Calculated properties

## trigonal CdAl2CGe (P3m1)
GGA-PBE results
unit cell volume: 93.95 Å³
number of atoms in the cell: 5
volume per atom: 18.79 Å³

## rhombohedral SiBiSe3 (R-3)
BEEF-vdW results
volume of the unit cell (hexagonal axes): 916.0 Å³
number of formula units Z: 6
volume per atom: 30.53 Å³

## rhombohedral LiIrSe2 (R-3m)
GGA-PBEsol results
unit cell volume (hexagonal axes): 218.2 Å³
number of formula units Z: 3

## MgTcB4 (Pmmm)
r²SCAN results
volume of the conventional unit cell: 52.38 Å³
number of formula units Z: 1
volume per atom: 8.730 Å³

## orthorhombic Ag2CoMnF7 (Imma)
PBE+U results
unit cell volume (44 atoms): 622.2 Å³

## cubic TlPbI3 (Pm-3m)
GGA-PBEsol results
unit cell volume (Z = 1): 234.2 Å³
volume per atom: 46.83 Å³

## In3Ga4AlSb8 (Pm)
r²SCAN results
conventional cell volume (16 atoms): 501.2 Å³

## LuN2 (Fm-3m)
PET-OMat-S (machine-learned potential) results
unit-cell volume: 153.7 Å³
number of formula units Z: 4

## NdPO4 (P21/c)
HSEsol results
cell volume: 287.0 Å³
number of atoms in the cell: 24

## tetragonal Na6S2Se (I4/mmm)
LDA results
unit cell volume: 411.9 Å³
number of formula units Z: 2

## cubic PdAl (P2_13)
r²SCAN results
cell volume V: 115.1 Å³
number of formula units Z: 4

## PtCuS2 (Pmna)
r2SCAN+SOC results
cell volume (Z = 2): 146.1 Å³
volume per atom: 18.26 Å³

## layered LiMoO2 (R-3m)
GGA-PBEsol results
cell volume V (hexagonal axes): 105.4 Å³
number of atoms in the cell: 12

## orthorhombic HoRuGe (Pnma)
r²SCAN results
unit cell volume: 219.8 Å³
number of atoms in the cell: 12

## tetragonal TiCoNi2 (P4/mmm)
SevenNet-0 (machine-learned potential) results
cell volume (Z = 1): 46.81 Å³

## tetragonal Sr8AuP5 (I-4)
r2SCAN+rVV10 results
cell volume V (28 atoms): 794.9 Å³

## orthorhombic SnSiO4 (Cmmm)
MACE-MPA-0+D3(BJ) (machine-learned potential) results
cell volume: 120.6 Å³
number of formula units Z: 2

## rhombohedral Au2CuAg2Sn (R3m)
PET-MAD-S 1.6 (machine-learned potential) results
cell volume (hexagonal axes): 373.0 Å³
number of formula units Z: 3

## MgZnSe2 (I-42d)
r²SCAN results
unit cell volume: 391.0 Å³
number of formula units Z: 4

## orthorhombic Cu3ZnO4 (Pmm2)
vdW-DF-cx results
unit cell volume (Z = 1): 85.88 Å³

## rhombohedral Pt3Sn2Pb (R32)
r2SCAN+rVV10 results
unit cell volume (hexagonal axes, Z = 6): 743.9 Å³

## triclinic C10H8N4 (P-1)
r2SCAN+rVV10 results
unit cell volume: 211.2 Å³
number of formula units Z: 1
volume per atom: 9.600 Å³

## tetragonal Sc2PdCu2 (I4/mmm)
r²SCAN results
volume of the unit cell: 160.7 Å³
number of atoms in the cell: 10

## rhombohedral Al3BAs4 (R3m)
HSE results
cell volume V (hexagonal axes, 24 atoms): 494.0 Å³